r2SCAN meta-GGA run on rhombohedral LuMg3Rh4 (R-3m, no. 166) finished: colour CIELAB (L*) = 77, colour CIELAB (a*) = -1, colour CIELAB (b*) = 2, colour CIELAB (C*) = 2